Mn7O8 [Fm-3m] by r2SCAN+U, quasi-harmonic to first order, at constant pressure, with the electrons' part, if any → r2SCAN+U isobaric heat capacity at room temperature 314 J/(mol K)
sodium nickel indium fluoride (NaNiInF6) [P312, no. 149] by r2SCAN+U, quasi-harmonic to first order, at constant pressure, with the electrons' part, if any → r2SCAN+U isobaric heat capacity at room temperature 196.2 J/(mol K)